Crystal; Space group; Method; Remark; Result
CaAuBi; F-43m; r2SCAN; -; "cell volume (12 atoms) 329.0 Å³; volume per atom 27.42 Å³"
MoAu4; I4/mmm; PBEsol+D3(BJ)-ATM; -; cell volume (Z = 2) 161.5 Å³
NaAuC2N2; R-3; SevenNet-l3i5 (machine-learned potential); -; "cell volume (hexagonal axes) 987.8 Å³; number of atoms in the cell 54"
Cu8In; Immm; PET-MAD-S 1.6 (machine-learned potential); -; "cell volume 225.9 Å³; number of atoms in the cell 18"
L12 SnPt3; -; r²SCAN+rVV10; -; "cell volume 64.73 Å³; number of atoms in the cell 4"
TiSiC2; R3m; SevenNet-l3i5 (machine-learned potential); -; "cell volume (hexagonal axes) 143.6 Å³; number of formula units Z 3"
rock-salt cerium monosulfide; -; MACE-MPA-0 (machine-learned potential); -; cell volume (Z = 4) 184.9 Å³
Sr4STe3; Cmmm; HSE06; -; "cell volume 559.3 Å³; number of formula units Z 2"
KLaSn2O6; P4/mmm; PBEsol; -; cell volume (10 atoms) 133.8 Å³
SnGe; Fm-3m; PBE; -; "cell volume 195.3 Å³; number of formula units Z 4"
BaSr2Ga2Si2; Immm; PET-OMat-S (machine-learned potential); -; "cell volume 400.1 Å³; number of formula units Z 2"
CaScCo2Pb2; P-3m1; LDA; -; "cell volume (Z = 1) 118.4 Å³; volume per atom 19.73 Å³"
Ni5MoO8; C2/m; PBE+U; -; "cell volume 604.2 Å³; number of atoms in the cell 56"
NiAlGe2; Pnma; r2SCAN; -; cell volume (Z = 4) 251.4 Å³
CsSbN2; Fd-3m; PBEsol; doubtful: two programs disagree under PBEsol; "cell volume 693.4 Å³; number of formula units Z 8; volume per atom 21.67 Å³"
ordered Hf0.5Ti0.5Zn; P4mm; r2SCAN; -; "cell volume (4 atoms) 66.96 Å³; volume per atom 16.74 Å³"